DFT results

crystal, space group, system, method, result
barium nitride hydride (Ba2NH), R-3m, Ba vacancy, r2SCAN with HSE06 band edges, "zero-phonon transition energy for electron capture by the q = +4 defect 1.18 eV; reorganisation energy λ for electron capture by a centre of charge +4 0.63 eV; ⟨ħω⟩ (e⁻ capture, initial q = +4) 47 meV; lower-bound Huang-Rhys factor for capture of an electron by the defect with charge +4 13.4; classical energy barrier to non-radiative electron capture by the defect in charge state +4 0.12 eV; emission peak energy for radiative electron capture in charge state +4 0.55 eV"
SnGe3Cl8, P1, -, r2SCAN+rVV10, energy above the convex hull 80 meV/atom; atomisation energy per atom 3.13 eV/atom; volumetric mass density 2.67 g/cm3; ΔEf with SOC -0.943 eV/atom